DFT results

PBEsol predicts that rhombohedral CoNiGe4 (R-3m) (at 7.5 gigapascals) has a lowest optical phonon at the zone centre (negative if imaginary) of 79.41 cm⁻¹.

PBEsol gives La3YB4S12 (Pm) a lowest optical phonon at the zone centre (negative if imaginary) of 25.97 cm⁻¹, a mean electronic relative permittivity of 6.432 and a long-wavelength refractive index (mean over directions) of 2.536.

r2SCAN gives triclinic RbCdSbBr3Cl3 (P1) a lowest optical phonon at the zone centre (negative if imaginary) of 25.26 cm⁻¹, a mean electronic relative permittivity of 3.237 and a long-wavelength refractive index (mean over directions) of 1.799.

PET-OMat-S (machine-learned potential) predicts that Hf2NiSn3 (R-3m) has a lowest optical phonon at the zone centre (negative if imaginary) of -68.17 cm⁻¹.

PBEsol gives Mg3MoP4 (Pmn21) (+0.5% uniaxial strain along [100]) a lowest optical phonon at the zone centre (negative if imaginary) of 45.91 cm⁻¹.

PBEsol predicts that rhombohedral LaPdAs2 (R-3m) has a lowest optical phonon at the zone centre (negative if imaginary) of 110.8 cm⁻¹.

PET-OMat-S (machine-learned potential) predicts that HfWZr2C4 (Pmmm) has a lowest optical phonon at the zone centre (negative if imaginary) of 80.74 cm⁻¹.

HSE06 predicts that tetragonal Nb3C2 (P4/mbm) has a lowest optical phonon at the zone centre (negative if imaginary) of 109.5 cm⁻¹.

PET-OMat-S (machine-learned potential) gives Ti2IrSi2 (Immm) a lowest optical phonon at the zone centre (negative if imaginary) of 127.7 cm⁻¹.

HSE06 gives CdSe (Fm-3m) (+1.2% biaxial strain in the (110) plane) a lowest optical phonon at the zone centre (negative if imaginary) of 59.98 cm⁻¹.

PBEsol predicts that tetragonal LaRu2Si2B (P4/mmm) has a lowest optical phonon at the zone centre (negative if imaginary) of 112.6 cm⁻¹, a resistivity from phonons at 300 K (in the basal plane) of 36.37 μΩ cm, a resistivity from phonons at 300 K (along c) of 15.61 μΩ cm, an electron-phonon coupling constant λ of 0.374 and an electrons' mean free path at 300 K of 6.972 nm.

SOGGA predicts that monoclinic ordered Sn0.5Si0.125Ge0.375 (Cm) (ε_[001] = +1%, uniaxial) has a lowest optical phonon at the zone centre (negative if imaginary) of 31.72 cm⁻¹.

PET-MAD-S 1.6 (machine-learned potential) gives TiNbCAs (P63mc) a lowest optical phonon at the zone centre (negative if imaginary) of 108.2 cm⁻¹.

HSE06 gives Rb2AuH5 (I4mm) (+3.6% biaxial strain in the (001) plane, other dimensions held) a lowest optical phonon at the zone centre (negative if imaginary) of 53.75 cm⁻¹.

r2SCAN predicts that rock salt InSe (Fm-3m) ((001)-plane biaxial strain: +1.5%) has a lowest optical phonon at the zone centre (negative if imaginary) of 69.09 cm⁻¹.

rev-vdW-DF2 predicts that monoclinic NbAs2 (C2/m) has a lowest optical phonon at the zone centre (negative if imaginary) of 126.8 cm⁻¹.

MACE-MPA-0 (machine-learned potential) predicts that tetragonal Cs4RbCuO2Se (P4/mmm) has a lowest optical phonon at the zone centre (negative if imaginary) of 20.69 cm⁻¹.

PET-OMat-S (machine-learned potential) predicts that tetragonal Sr3AlIn2 (P4/mmm) has a lowest optical phonon at the zone centre (negative if imaginary) of 57.71 cm⁻¹.

SevenNet-l3i5 (machine-learned potential) predicts that L10 CoPt (ε_[001] = -2%, uniaxial) has a lowest optical phonon at the zone centre (negative if imaginary) of 140.9 cm⁻¹.

MACE-MPA-0 (machine-learned potential) gives rhombohedral YMn2Cu (R3m) a lowest optical phonon at the zone centre (negative if imaginary) of 101.2 cm⁻¹.

LDA gives orthorhombic MoB2 (Pmmn) a lowest optical phonon at the zone centre (negative if imaginary) of 233.5 cm⁻¹.

HSE12s predicts that tetragonal VNi2Si2 (I4/mmm) (lattice parameters set to TaNi2Si2 values) has a lowest optical phonon at the zone centre (negative if imaginary) of 147.6 cm⁻¹.

HSE06 gives Y2ZrN3 (P-3m1) (at 16 GPa) a lowest optical phonon at the zone centre (negative if imaginary) of 155.4 cm⁻¹.

PET-MAD-S 1.6 (machine-learned potential) gives monoclinic HfRuTi2N2 (Pm) a lowest optical phonon at the zone centre (negative if imaginary) of 109.5 cm⁻¹.